DFT results

| Crystal | Space group | Functional | Unit cell volume (18 atoms) [Å³] |
|---|---|---|---|
| intermetallic MnCo8 | #139 | DFT (r2SCAN) | 200.6 |